Simulation summary

At the r2SCAN+rVV10 level, Ba2AlSbSe5 (space group Cmc21) (at 300 K) shows a v$_{median}$ of heat carriers along the axis of smallest κ of 1.2 km s⁻¹ and a τ$_{median}$ of heat carriers along the axis of smallest κ of 7.2 ps.
At the r2SCAN+U+rVV10 level, MoCl3 (space group P-31c) (at 300 K) shows a median group velocity of heat-carrying phonons along the direction of highest thermal conductivity of 1.7 km s⁻¹ and a κ-weighted median phonon lifetime for transport along the most conductive direction of 9.0 ps.
At the r2SCAN+rVV10 level, ScSbSe$_3$ (space group P2$_1$/m, #11) (T = 300 K) shows a median group velocity of heat-carrying phonons along the direction of highest thermal conductivity of 1.6 km s⁻¹ and a κ-weighted median phonon lifetime for transport along the most conductive direction of 16 ps.
At the r2SCAN+rVV10 level, BaAu2SiSe4 (space group I222) (at 600 K) shows a v$_{median}$ of heat carriers along the axis of smallest κ of 0.81 km s⁻¹ and a τ$_{median}$ of heat carriers along the axis of smallest κ of 5.0 ps.
According to r2SCAN+U, the cobalt manganese oxide CoMn$_4$O$_8$ (space group C2/m, #12) (T = 300 K) has a v$_{median}$ of heat carriers along the axis of smallest κ of 2.0 km s⁻¹ and a τ$_{median}$ of heat carriers along the axis of smallest κ of 12 ps.
According to r2SCAN+rVV10, PtS$_2$ (platinum disulphide) (space group R-3m, #166) (T = 300 K) has a median group velocity of heat-carrying phonons along the direction of highest thermal conductivity of 2.7 km s⁻¹ and a κ-weighted median phonon lifetime for transport along the most conductive direction of 52 ps.
At the r2SCAN level, KZnCO3F (space group P-6c2) (T/K = 300) shows a median group speed of heat-conducting phonon modes of 2.4 km s⁻¹.
At the r2SCAN level, the lanthanum hafnium oxide La$_2$HfO$_5$ (space group Pnma, #62) (T = 600 K) shows a v$_{median}$ of heat carriers along the axis of smallest κ of 1.6 km s⁻¹ and a τ$_{median}$ of heat carriers along the axis of smallest κ of 13 ps.
According to r2SCAN+U, CsCrV2O7 (space group P2/c) (at 600 K) has a median group velocity of heat-carrying phonons along the direction of highest thermal conductivity of 1.8 km s⁻¹ and a κ-weighted median phonon lifetime for transport along the most conductive direction of 2.4 ps.
According to r2SCAN, the yttrium germanide YGe$_2$ (space group Cmmm, #65) (T = 300 K) has a median group velocity of heat-carrying phonons along the direction of highest thermal conductivity of 1.7 km s⁻¹ and a κ-weighted median phonon lifetime for transport along the most conductive direction of 2.5 ps.
At the r2SCAN level, LaMnOTe$_2$ (space group C2/m, #12) (T = 300 K) shows a median group velocity of heat-carrying phonons along the direction of highest thermal conductivity of 1.6 km s⁻¹ and a κ-weighted median phonon lifetime for transport along the most conductive direction of 8.8 ps.
According to r2SCAN+rVV10, Mg2P2Se6 (space group R-3) (at 300 K) has a median group velocity of heat-carrying phonons along the direction of highest thermal conductivity of 2.1 km s⁻¹ and a κ-weighted median phonon lifetime for transport along the most conductive direction of 17 ps.
At the r2SCAN level, the lanthanum platinum oxide La$_2$PtO$_4$ (space group Cmce, #64) (T = 300 K) shows a v$_{median}$ of heat carriers along the axis of smallest κ of 2.4 km s⁻¹ and a τ$_{median}$ of heat carriers along the axis of smallest κ of 11 ps.
According to r2SCAN, the strontium erbium oxide SrEr$_2$O$_4$ (space group Pnma, #62) (T = 600 K) has a median group velocity of heat-carrying phonons along the direction of highest thermal conductivity of 2.0 km s⁻¹ and a κ-weighted median phonon lifetime for transport along the most conductive direction of 2.7 ps.
At the r2SCAN level, the silver palladium sulfide AgPd$_2$S$_3$ (space group P-3m1, #164) (T = 300 K) shows a median group velocity of heat-carrying phonons along the direction of highest thermal conductivity of 1.3 km s⁻¹ and a κ-weighted median phonon lifetime for transport along the most conductive direction of 4.4 ps.
At the r2SCAN+rVV10 level, SiTe (space group Cmc21) (at 600 K) shows a median group velocity of heat-carrying phonons along the direction of highest thermal conductivity of 1.9 km s⁻¹ and a κ-weighted median phonon lifetime for transport along the most conductive direction of 4.9 ps.
At the r2SCAN+rVV10 level, CrP$_2$Se$_6$ (space group R3, #146) (T = 600 K) shows a v$_{median}$ of heat carriers along the axis of smallest κ of 1.2 km s⁻¹ and a τ$_{median}$ of heat carriers along the axis of smallest κ of 18 ps.
At the r2SCAN level, ThB$_2$O$_5$ (space group C2/c, #15) (T = 300 K) shows a median group speed of heat-conducting phonon modes of 3.6 km s⁻¹ and a median relaxation time of heat-carrying phonons of 4.7 ps.
At the r2SCAN level, CuZnP$_2$O$_7$ (space group P-1, #2) (T = 300 K) shows a v$_{median}$ of heat carriers along the axis of smallest κ of 1.6 km s⁻¹ and a τ$_{median}$ of heat carriers along the axis of smallest κ of 11 ps.
According to r2SCAN, Nb$_2$C (niobium hemicarbide) (space group P-3m1, #164) (T = 600 K) has a v$_{median}$ of heat carriers along the axis of smallest κ of 2.0 km s⁻¹ and a τ$_{median}$ of heat carriers along the axis of smallest κ of 20 ps.
At the r2SCAN level, Ba2NbWN5 (space group Cmc2_1, no. 36) (T/K = 600) shows a v$_{median}$ of heat carriers along the axis of smallest κ of 1.9 km s⁻¹ and a τ$_{median}$ of heat carriers along the axis of smallest κ of 9.4 ps.
At the r2SCAN+rVV10 level, GeSbTe3 (space group R-3) (at 300 K) shows a v$_{median}$ of heat carriers along the axis of smallest κ of 0.98 km s⁻¹ and a τ$_{median}$ of heat carriers along the axis of smallest κ of 42 ps.
At the r2SCAN level, the potassium palladium sulfide K$_2$PdS$_2$ (space group Immm, #71) (T = 600 K) shows a v$_{median}$ of heat carriers along the axis of smallest κ of 1.7 km s⁻¹ and a τ$_{median}$ of heat carriers along the axis of smallest κ of 3.7 ps.
At the r2SCAN+rVV10 level, trigonal tellurium (space group P3$_1$21, #152) (T = 600 K) shows a median group velocity of heat-carrying phonons along the direction of highest thermal conductivity of 1.4 km s⁻¹ and a κ-weighted median phonon lifetime for transport along the most conductive direction of 8.0 ps.